Computed values

Calculations on Ag3AuIn3Sb (Pmm2) with PBEsol yield a unit cell volume of 168.4 Å³ and a number of formula units Z of 1.

With PET-OMAD-S (machine-learned potential), we obtain for CuGaSn (F-43m) a unit cell volume of 224.2 Å³, a number of atoms in the cell of 12 and a volume per atom of 18.68 Å³.

Calculations on K2Na(NH2)3 (P42/m) with r2SCAN yield a unit cell volume (Z = 4) of 601.9 Å³.

With GFN1-xTB (tight binding), we obtain for rock-salt gallium(III) nitride a unit cell volume of 88.26 Å³ and a number of formula units Z of 4.

Calculations on Al3Ni2Ta (P4/mmm) with SCAN+rVV10 yield a unit cell volume (6 atoms) of 78.23 Å³.

With BEEF-vdW, we obtain for Mn3Sn (Pm-3n) (remark: not the ground state) a unit cell volume of 131.9 Å³ and a number of atoms in the cell of 8.

Calculations on B2Mg2Ni6PSc (R-3m) with r2SCAN yield a unit cell volume (hexagonal axes, Z = 3) of 414.7 Å³.

Calculations on Sc2Se2Te (R3m) with rev-vdW-DF2 yield a unit cell volume (hexagonal axes, Z = 3) of 381.8 Å³ and a volume per atom of 25.45 Å³.